Simulation summary

Q: What does r2SCAN+rVV10 give for the HfO₂(110) (Fm-3m) (distorted by relaxation)/WSi₂(101) (I4/mmm) interface (remark: this method missed its lab check)?
A: The out-of-plane electronic dielectric constant of the film is 4.91.